{"compound": "Ag3Y2Zn", "space_group": "Pmm2", "method": "DFT (r2SCAN)", "shear modulus of elasticity [GPa]": 20.7, "Young's modulus E [GPa]": 56.7, "Poisson ratio": 0.37, "density [g/cm3]": 7.31, "bulk modulus [GPa]": 65.9, "A^U": 0.47}
{"compound": "MgSe5Y4", "space_group": "I4/m", "method": "DFT (r2SCAN)", "shear modulus of elasticity [GPa]": 36.7, "Young's modulus E [GPa]": 95.3, "Poisson ratio": 0.30, "density [g/cm3]": 5.51, "bulk modulus [GPa]": 78.8, "A^U": 1.8}